DFT results

| compound | symmetry | method | V/N [Å³/atom] |
|---|---|---|---|
| ordered Mg₂.₅Cd₀.₅Pt₂Au | I4/mmm | MACE-MPA-0 (machine-learned potential) | 16.9 |
| 1T-CrTe₂ | - | DFT-r2SCAN | 26.8 |
| In₃Bi | Immm | r2SCAN+rVV10 | 27.6 |
| V3W13SnAs | I4mm | DFT-PBEsol | 15.8 |